- calcium ferrite-type CaAl$_{2}$O$_{4}$: DD-r²SCANH difference between the lowest direct and fundamental band gaps (E$_{dir}$ − E$_{g}$) in DD-r2SCANH 0.00 eV
- zinc-blende GaAs in F-43m, As on Ga's site next to a vacancy of Ga: HSE06 (remark: As_Ga–v_Ga(+1) can rearrange into a lower defect; As_Ga–v_Ga can rearrange into a lower defect) transition level ε(0/+1) measured from the VBM 0.05 eV, transition level ε(0/+1) measured down from the CBM 1.30 eV
- In2TeSe2 in C2/m: r²SCAN+rVV10 m$_{e}$* 0.21 m0
- arsenopyrite (iron arsenic sulfide), hole transport: r²SCAN with spin–orbit coupling (remark: The undoped crystal's own electrons and holes change the coefficient by 10 μV/K or more up to 10¹⁸ per cm³ at 600 K and up to 10²⁰ at 900 K, and the second set's often at heavier doping and lower temperature too. Those values, of which some even have their sign reversed, hang on the gap, and on giving electrons and holes the same relaxation time. r2SCAN usually makes a gap too narrow) S at carrier concentration 1e+18 cm⁻³ and T = 300 K 755 μV/K, S at carrier concentration 1e+19 cm⁻³ and T = 300 K 557 μV/K, S at carrier concentration 1e+20 cm⁻³ and T = 300 K 360 μV/K, S at carrier concentration 1e+21 cm⁻³ and T = 300 K 172 μV/K
- Na2CuMnCl6 in P1: HSE06 calculated electronic band gap 2.22 eV
- Nb3IBr7 in P3m1: r²SCAN+rVV10 shifted to the HSE06 gap calculated absorption onset energy minus bandgap 0.08 eV, direct optical absorption onset E$_{onset}$ at 10 μm⁻¹ 1.23 eV, direct absorption coefficient at 589 nm 4.4 per μm, photovoltaic efficiency limit of a 0.5 μm film from direct optical transitions 26.7 %
- MnRh$_{5}$S in P4/mmm: r2SCAN volume-normalised absorption cross-section of a small spherical particle in water over 400–700 nm 12 μm²/μm³, volume-normalised absorption cross-section of a small spherical particle in water over 700–1350 nm 3.5 μm²/μm³
- Al$_{9}$Rh$_{2}$ in P2$_{1}$/c: PBEsol+DMFT at 600 K with a fixed double counting magnetic-ion share of the DMFT DOS at the gap edge where that share is smaller (0 if gapless or if a wide band sets the gap) 0.00 %
- SrP2Se6 in Cmmm: r2SCAN cell volume per atom 30.4 A^3/atom
- As$_{3}$Be$_{2}$PSn$_{2}$ in C2, +3% biaxial strain in the (001) plane, other dimensions held: HSE06 calculated minimum direct energy gap 1.516 eV, energy relative to the unstrained structure 19.76 meV atom⁻¹, average in-plane normal stress (+ tensile, − compressive) 4.614 GPa
- BGe$_{2}$Ir$_{2}$Sr$_{2}$ in C2/m: r2SCAN electronic density of states at the Fermi level N(E$_{F}$) 0.29 per eV per atom
- lanthanum fluoride selenide (LaSeF) in P$\bar{6}$m2: r2SCAN m$_{e}$* (DOS) 0.41 m0, N$_{C}$ (300 K) 6.6e+18 cm⁻³, ΔE to next CB 1.54 eV, m$_{h}$ 1.2 m0, density of states effective mass of holes 1.9 m0, effective density of states in the valence band at 300 K 6.6e+19 cm⁻³